DFT results

| Formula | Space group | Theory | Remark | Result |
|---|---|---|---|---|
| rhombohedral Cl9 Eu1 | R-3 | r2SCAN+rVV10 | the magnetic order is undecided | largest site-resolved magnetic moment 6.25 μ_B; saturation magnetic polarisation J_s 0.25 T; FM stabilisation energy against the most favourable competing order 0.0 meV per magnetic atom |
| trigonal F6 Fe1 Li1 Mg1 | P-31c | r²SCAN | - | largest site-resolved magnetic moment 4.07 μ_B; saturation magnetic polarisation J_s 0.00 T; FM stabilisation energy against the most favourable competing order -2.8 meV per magnetic atom |
| MnFeO2(OH)2 | Fdd2 | r²SCAN | - | largest site-resolved magnetic moment 3.77 μ_B; saturation magnetic polarisation J_s 0.18 T; FM stabilisation energy against the most favourable competing order -191 meV per magnetic atom |
| tetragonal Bi1 Eu1 O5 Th1 | P4/nmm | r2SCAN+rVV10 | the magnetic order is undecided | largest site-resolved magnetic moment 5.94 μ_B; saturation magnetic polarisation J_s 0.57 T; magnitude of the spin polarisation P at the Fermi energy 85 %; FM stabilisation energy against the most favourable competing order 1 meV per magnetic atom |
| monoclinic Cr1 K1 O8 Si3 | Cm | r²SCAN | - | largest site-resolved magnetic moment 2.31 μ_B; saturation magnetic polarisation J_s 0.00 T; FM stabilisation energy against the most favourable competing order -103 meV per magnetic atom |
| tetragonal B2 Os2 Ru1 | I4/mmm | r²SCAN | - | largest site-resolved magnetic moment 1.44 μ_B; saturation magnetic polarisation J_s 0.00 T; magnitude of the spin polarisation P at the Fermi energy 0.0 %; FM stabilisation energy against the most favourable competing order -60 meV per magnetic atom |
| Fe4Co5Ga | R-3m | r²SCAN | - | largest site-resolved magnetic moment 3.07 μ_B; saturation magnetic polarisation J_s 2.03 T; magnitude of the spin polarisation P at the Fermi energy 79 %; FM stabilisation energy against the most favourable competing order 61 meV per magnetic atom |
| cubic Mn1 Ni2 | Fd-3m | GGA-PBE | - | largest site-resolved magnetic moment 3.69 μ_B; saturation magnetic polarisation J_s 0.00 T; magnitude of the spin polarisation P at the Fermi energy 0.0 %; FM stabilisation energy against the most favourable competing order -97 meV per magnetic atom |
| MnNb2S4 | Pnnm | r2SCAN+rVV10 | - | largest site-resolved magnetic moment 4.10 μ_B; saturation magnetic polarisation J_s 0.00 T; FM stabilisation energy against the most favourable competing order -77 meV per magnetic atom |
| triclinic Ba11 Gd4 O17 | P-1 | r²SCAN | - | largest site-resolved magnetic moment 6.86 μ_B; saturation magnetic polarisation J_s 0.00 T; FM stabilisation energy against the most favourable competing order -2 meV per magnetic atom |
| monoclinic F3 Li4 Mn1 O2 | C2/m | r²SCAN | - | largest site-resolved magnetic moment 3.19 μ_B; saturation magnetic polarisation J_s 0.00 T; FM stabilisation energy against the most favourable competing order -97 meV per magnetic atom |
| monoclinic B2 Eu1 O6 Zr1 | P2₁/m | r²SCAN | the magnetic order is undecided | largest site-resolved magnetic moment 6.75 μ_B; saturation magnetic polarisation J_s 0.72 T; FM stabilisation energy against the most favourable competing order 0.0 meV per magnetic atom |